Simulation summary

## trigonal zinc platinum fluoride ZnPtF₆ (space group No. 163), 600 K
r2SCAN meta-GGA results
frequency at 50% cumulative lattice thermal conductivity for 100 nm grains: 58 1/cm
frequency at 90% cumulative lattice thermal conductivity for 100 nm grains: 169 1/cm

## orthorhombic MgSrBaSbP (space group No. 36), 600 K
r2SCAN+rVV10 results
frequency at 50% cumulative lattice thermal conductivity for 100 nm grains: 49 1/cm
frequency at 90% cumulative lattice thermal conductivity for 100 nm grains: 160 1/cm